Calculated properties

SrMg3Ag2 intermetallic (P6/mmm, no. 191)
functional: r²SCAN
resistivity times mean free path along worst axis: 21.0 ×10⁻¹⁶ Ω m²

silver zinc tin sulfide (Ag2ZnSnS4) (Aem2, no. 39)
functional: MACE-MPA-0 (machine-learned potential)
energy of formation: -0.38 eV per atom

strontium tungsten oxide SrW4O12 (Im-3m, no. 229)
functional: r²SCAN+U
field gradient Vzz (Sr): 0.00 ×10²¹ V/m²
field gradient Vzz (W): -7.15 ×10²¹ V/m²
field gradient's asymmetry (W): 0.00
field gradient Vzz (O): 3.47 ×10²¹ V/m²
field gradient's asymmetry (O): 0.39
quadrupole coupling size (O): 2.15 MHz

Ta5Al intermetallic (Cmmm, no. 65)
functional: r²SCAN
field gradient Vzz (Al): 0.65 ×10²¹ V/m²
field gradient's asymmetry (Al): 0.51
quadrupole coupling size (Al): 2.30 MHz
highest NQR line (Al): 0.661 MHz

magnesium zinc cadmium sulfide MgZnCdS3 (P1, no. 1)
functional: HSE06
lowest optical phonon at the zone centre (negative if imaginary): 56.77 cm⁻¹

Ti2Pd8Au intermetallic (C2/m, no. 12)
functional: r²SCAN
volume: 15.2 Å³ per atom

indium bismuthide (InBi) (P4/nmm, no. 129)
functional: r²SCAN
superconducting gap: 0.064 meV
London penetration depth: 74 nm
coherence length: 1500 nm
Sommerfeld coefficient with phonon enhancement: 1.9 mJ/(K² mol of formula units)
states of both spins at Fermi level: 0.27 per eV per atom
plasma energy: 3.3 eV

C4H7LiO2 (P2_1/c, no. 14)
functional: r²SCAN+rVV10
shear modulus: 6.7 GPa
Young's modulus: 17.2 GPa
Poisson ratio: 0.29
density: 1.28 g/cm³
hydrostatic bulk modulus: 12.6 GPa
universal anisotropy index: 1.6